DFT results

AgCuCdSnSe4 (I-4), electrons / HSE06+SOC / S at carrier concentration 1e+18 cm⁻³ and T = 900 K -282 μV/K / S at carrier concentration 1e+19 cm⁻³ and T = 900 K -172 μV/K / S at carrier concentration 1e+20 cm⁻³ and T = 900 K -93 μV/K